Computed values

Calculations on HgB2C8N8 [P-3m1] with r2SCAN + SOC yield a valence-band spin splitting of 0.00 meV, a VB spin-splitting coefficient α of 0.00 eV Å, a spin-orbit-induced spin splitting in the conduction band of 0.00 meV and a spin-splitting strength α in the conduction band of 0.00 eV Å.